Computed values

C6H4BO2Cl (C2/c) | r²SCAN + spin-orbit coupling | spin-orbit-induced spin splitting in the valence band: 0.00 meV | spin-splitting parameter α of the valence band: 0.00 eV Å | energy separation of the spin-split conduction bands: 0.00 meV | conduction-band spin-splitting constant α: 0.00 eV Å
CsMoF7 (Pa-3) | r²SCAN + spin-orbit coupling | spin-orbit-induced spin splitting in the valence band: 0.00 meV | spin-splitting parameter α of the valence band: 0.00 eV Å | energy separation of the spin-split conduction bands: 0.00 meV | conduction-band spin-splitting constant α: 0.00 eV Å
RhNaBr4 (C2/m) | r²SCAN + spin-orbit coupling | spin-orbit-induced spin splitting in the valence band: 0.00 meV | spin-splitting parameter α of the valence band: 0.00 eV Å | energy separation of the spin-split conduction bands: 0.00 meV | conduction-band spin-splitting constant α: 0.00 eV Å
Zn2SrN2 (C2/m) | r²SCAN + spin-orbit coupling | spin-orbit-induced spin splitting in the valence band: 0.00 meV | spin-splitting parameter α of the valence band: 0.00 eV Å | energy separation of the spin-split conduction bands: 0.00 meV | conduction-band spin-splitting constant α: 0.00 eV Å
AgScSe2O8 (R-3) | r²SCAN + spin-orbit coupling | spin-orbit-induced spin splitting in the valence band: 0.00 meV | spin-splitting parameter α of the valence band: 0.00 eV Å | energy separation of the spin-split conduction bands: 0.00 meV | conduction-band spin-splitting constant α: 0.00 eV Å
AgNaP2O6 (C2/c) | r²SCAN + spin-orbit coupling | spin-orbit-induced spin splitting in the valence band: 0.00 meV | spin-splitting parameter α of the valence band: 0.00 eV Å | energy separation of the spin-split conduction bands: 0.00 meV | conduction-band spin-splitting constant α: 0.00 eV Å
AgNa2CsCl4 (Cmcm) | r²SCAN + spin-orbit coupling | spin-orbit-induced spin splitting in the valence band: 0.00 meV | spin-splitting parameter α of the valence band: 0.00 eV Å | energy separation of the spin-split conduction bands: 0.00 meV | conduction-band spin-splitting constant α: 0.00 eV Å